Computed values

c-indium oxide, Ti-C pair (TiIn–CO) / r²SCAN / transition level above valence band (+2/+1): 1.66 eV
boron nitride (F-43m), H-vacancy pair (H_{i}–V_{N}) / PBE0 (remark: the atom fills the vacancy; v_N–H_i can rearrange into a lower defect) / transition level above valence band (+2/+1): 3.52 eV
Mg2CdZnO4 (I-42m), interstitial H / HSE / transition level above valence band (+1/0): 2.92 eV / transition level below conduction band (+1/0): 0.07 eV
quartz (silica) (P3221), S-C pair (SO–CO) / HSE (remark: C_O–S_O(+3) may not be converged; the host may rearrange around C_O–S_O(+2)) / transition level above valence band (+3/+2): 0.16 eV / transition level below conduction band (+3/+2): 7.63 eV
β-silicon nitride (P63/m), Si-Ge pair (SiN–GeSi) / PBE0 (remark: some electrons of Ge_Si–Si_N(-3) may be the host's own; Ge_Si–Si_N can rearrange into a lower defect) / transition level above valence band (-1/-3): 5.83 eV
GeAsS (Pnna), F on S's site / r2SCAN+rVV10 with HSE06 band edges (remark: further charges may be stable) / transition level above valence band (+1/-1): 1.41 eV / transition level below conduction band (+1/-1): 1.17 eV
MgAl2TiO6 (R3), Mg vacancy (VMg) / HSE / transition level above valence band (-1/-2): 1.52 eV / transition level below conduction band (-1/-2): 3.72 eV
monoclinic hafnium oxide, O-W pair (O_{i}–W_{Hf}) / r²SCAN / transition level above valence band (0/-1): 2.71 eV
CuAlSeS (I212121), Se vacancy (VSe) / HSE / transition level above valence band (+2/0): 0.53 eV / transition level below conduction band (+2/0): 2.10 eV / transition level above valence band (0/-1): 1.78 eV / transition level below conduction band (0/-1): 0.85 eV / transition level above valence band (-1/-2): 2.36 eV / transition level below conduction band (-1/-2): 0.26 eV
BaNdGaO4 (P212121), Mg-on-Ga substitution (MgGa) / r2SCAN with HSE06 band edges (remark: 4f levels left out) / transition level above valence band (0/-1): 1.17 eV / transition level below conduction band (0/-1): 4.31 eV
SrCaZnP2 (Cmc21), Al on Zn's site / HSE / transition level above valence band (+1/0): 0.97 eV / transition level below conduction band (+1/0): 0.03 eV
CaAl2SiO6 (Cc), Al-on-Ca antisite defect (AlCa) / r2SCAN with HSE06 band edges / transition level above valence band (+1/0): 4.97 eV / transition level below conduction band (+1/0): 1.67 eV / transition level above valence band (0/-1): 5.80 eV / transition level below conduction band (0/-1): 0.84 eV
cubic sodium sulfide, Ca-on-Na substitution (CaNa) / r2SCAN with HSE06 band edges / transition level above valence band (+1/0): 3.42 eV / transition level below conduction band (+1/0): 0.11 eV
a-Si2N2O, Eu-on-Si substitution (EuSi), site-averaged / HSE (remark: this method failed its lab check in oxides; a learned potential made the glass; the carrier often lies away from the defect) / transition level above valence band (0/-1): 1.38 eV / transition level below conduction band (0/-1): 3.30 eV
CaP2O6 (Cc), O vacancy, site 4a at 0.16 0.22 0.65 / DD-RSH-CAM (remark: further charges may be stable) / transition level above valence band (+2/0): 5.02 eV / transition level below conduction band (+2/0): 5.48 eV
a-ZrSiO4, Bi-on-Zr substitution (BiZr), site-averaged / r²SCAN (remark: the same calculation in HSE06 failed its lab check; a learned potential made the glass) / transition level above valence band (+1/0): 0.67 eV / transition level above valence band (0/-1): 0.64 eV / transition level above valence band (-1/-2): 4.17 eV / transition level above valence band (+1/-1): 0.65 eV
β-potassium bismuth sulfide, S self-interstitial (S_{i}) / DD-RSH-CAM (remark: further charges may be stable) / transition level above valence band (+4/+2): 0.62 eV / transition level below conduction band (+4/+2): 1.74 eV / transition level above valence band (+2/0): 1.04 eV / transition level below conduction band (+2/0): 1.31 eV
Cu2CdSiTeSe3 (Cm), N-on-Se substitution (NSe), Wyck. 2a, frac. coords. 0.89 0 0.74 / r2SCAN with HSE06 band edges / transition level above valence band (0/-1): 0.15 eV / transition level below conduction band (0/-1): 1.23 eV
BaWTeO5F2 (P21/c), S-on-F substitution (SF), Wyckoff position 4e at (0.0, 0.67, 0.97) / r2SCAN with HSE06 band edges (remark: further charges may be stable) / transition level above valence band (+3/+1): 1.34 eV / transition level below conduction band (+3/+1): 3.20 eV / transition level above valence band (+1/-1): 2.29 eV / transition level below conduction band (+1/-1): 2.24 eV
Ba4SeS3 (Cmmm), Se self-interstitial (Se_{i}) / r2SCAN+rVV10 with HSE06 band edges / transition level above valence band (+2/+1): 0.63 eV / transition level below conduction band (+2/+1): 2.37 eV / transition level above valence band (+1/0): 0.74 eV / transition level below conduction band (+1/0): 2.25 eV
LaTa3O9 (C2/m), interstitial H / r2SCAN with HSE06 band edges / transition level above valence band (+1/0): 3.79 eV / transition level below conduction band (+1/0): 0.00 eV
SrSi7N10 (Pc), Tb on Sr's site / r2SCAN with HSE06 band edges (remark: 4f levels left out) / transition level above valence band (-2/-3): 4.57 eV / transition level below conduction band (-2/-3): 0.76 eV